With r2SCAN with HSE06 band edges, we obtain for Au3Tl on amorphous ZrO2 (remark: a learned potential made the glass; doubtful) a barrier height ΦBp of 3.49 eV.
With r2SCAN meta-GGA, we obtain for AsCuGa₂Se₂ (I4̄m2) a bulk modulus K of 70 GPa.
With r2SCAN meta-GGA, we obtain for a (110)-oriented As₂Mn₃O₂Sr₂ surface (I4/mmm) (terminated by Mn (out of Mn₂O₂) over Sr₂MnAs₂ and, on the other side, terminated by MnO₂ (out of Mn₂O₂) over Sr₂MnAs₂) an average surface energy of 1.49 J m⁻² and a half the trace of the mean surface stress tensor (tensile positive) of 0.9 N/m.
Calculations on a (101) film of LaPdBi2 (about 8 Å thick (on the ordered crystal's own axes), with Sb for the outermost Bi) with HSE06 hybrid DFT yield a DOS within ~0.2 eV of EF of 0.474 states/eV per atom.
Calculations on CCuNSe (P6₃mc) with DFT (PBEsol) yield an average electron effective mass of 0.47 m_0.
With r2SCAN meta-GGA, we obtain for melilite-type Be₂O₇SiY₂ (absolute temperature 600 K) a median phonon mean free path for heat conduction of 25 nm, a median speed of heat-carrying phonons of 4.3 km s⁻¹ and a median relaxation time of heat-carrying phonons of 6.1 ps.
With r2SCAN meta-GGA, we obtain for PtSnTe (Pca2₁) an elastic stiffness constant C11 of 209 GPa, an elastic stiffness constant C12 of 56.6 GPa, an elastic stiffness constant C13 of 55.0 GPa, an elastic stiffness constant C22 of 204 GPa, an elastic stiffness constant C23 of 52.2 GPa and an elastic stiffness constant C33 of 212 GPa.
Calculations on SrIrCl6 (C2/m) with r2SCAN+rVV10 yield a theoretical energy gap Eg in the insulating spin channel of 2.13 eV.
Calculations on B₂Cl₃O₆Pr₃ (P6₃/m) with r2SCAN shifted to the HSE06 gap (remark: 4f levels left out) yield a photon energy at which the direct absorption coefficient reaches 1 μm⁻¹ of 6.55 eV, a theoretical optical absorption onset relative to Eg of 0.20 eV, a photon energy at which the direct absorption coefficient reaches 10 μm⁻¹ of 6.80 eV, a linear absorption coefficient (direct transitions, 589 nm) of 0.00 per μm and a maximum theoretical PV efficiency for a 0.5-micrometer-thick absorber (direct absorption only) of 0.0 %.
Calculations on amorphous In72Ge28 oxide with r2SCAN meta-GGA (remark: a learned potential made the glass) yield a zero-frequency dielectric constant of 13.867.
With r2SCAN meta-GGA, we obtain for a (210)-oriented AlNb₆Ta surface (Pmm2) an E_surf of 2.4 J m⁻².
With r2SCAN meta-GGA, we obtain for CaIr₂Zn₉ (I4₁/amd) a Bader volume averaged over Ca sites of 14.4 Å^3, a Bader volume averaged over Ir sites of 22.1 Å^3 and a Bader volume averaged over Zn sites of 14.4 Å^3.
With r2SCAN with HSE06 band edges, we obtain for S vacancy in CaHfS3 (Pnma) (site 4c at 0.47 0.25 0.62, in the growth that favours it most) (remark: further charges may be stable) a defect formation energy with EF halfway between the VBM and CBM of 0.55 eV.
With r2SCAN meta-GGA, we obtain for FSeY (Cmcm) a hole effective mass along c of 0.41 m_0, a mh* along a of 0.76 m_0 and a b-axis hole effective mass of 9.6 m_0.
With r2SCAN+rVV10, we obtain for a (101̄1)-oriented As₂PRu₃Ti₃ surface (P6̄2m) a WF of 3.9 eV.
Calculations on Ba0.5Sr0.5Zr0.25Ti0.75O3/PbTiO3 on SrTiO3(001) with a dielectric-dependent hybrid+SOC yield a VBO (Ba₀.₅Sr₀.₅Zr₀.₂₅Ti₀.₇₅O₃ relative to PbTiO₃) of -1.208 eV, a theoretical band gap Eg of Ba₀.₅Sr₀.₅Zr₀.₂₅Ti₀.₇₅O₃ of 3.615 eV and a theoretical band gap Eg of PbTiO₃ of 2.410 eV.
Calculations on AgCr₂K₃O₈ (P3̄m1) with r2SCAN shifted to the HSE06 gap yield a RI at 589 nm (polarization ⊥ c) of 2.09 and a RI at 589 nm (along c) of 2.08.
With HSE06 hybrid DFT, we obtain for C14H20MnN2O14 (P-1) a theoretical smallest valence-to-conduction band separation at the same k-point of 2.52 eV.
Calculations on CaCo2Si2 (I4/mmm) (-2.4% biaxial strain in the (001) plane) with DFT (PBEsol) yield a DOS within ~0.2 eV of EF of 0.411 states/eV per atom, a strain energy of 14.72 meV per atom and a half-trace of the in-plane stress tensor (compression negative) of -6.826 GPa.
Calculations on the NaBr(100)/GaSb(100) interface, coincidence cell 2 with r2SCAN+rVV10 yield a W_sep of 0.362 J m⁻², a minimum distance across the interface d_min of 3.16 Å and an interfacial dipole shift of -0.924 eV.
With r2SCAN meta-GGA, we obtain for O₈P₂SrTi (C2/m) a mean Bader effective charge QB of Sr of 1.73 e, a mean Bader effective charge QB of Ti of 2.45 e, a mean Bader effective charge QB of P of 3.89 e and a mean Bader effective charge QB of O of -1.50 e.
With r2SCAN meta-GGA, we obtain for AgMg₃Pt₂Y₃ (P6̄2m) a Bader volume averaged over Y sites of 16.8 Å^3, a Bader volume averaged over Mg sites of 8.0 Å^3, a Bader volume averaged over Pt sites of 39.6 Å^3 and a Bader volume averaged over Ag sites of 42.6 Å^3.
Calculations on Fe₂Te (P3̄m1) with r2SCAN+SOC yield a tellurium orbital moment m_orb for S ∥ a of -0.008 μ_B.
With r2SCAN+rVV10, we obtain for TmSI (Pmmn) a mh* along a of 0.51 m_0, a hole effective mass along c of 0.86 m_0 and a b-axis hole effective mass of 1.2 m_0.